DFT results

## Ni2P in Fm-3m, no. 225
r2SCAN+rVV10 results
cell volume: 139.7 Å³
number of formula units Z: 4

## Li2PtAl in F-43m
DFT (r2SCAN) results
cell volume: 217.3 Å³
number of formula units Z: 4
volume per atom: 13.58 Å³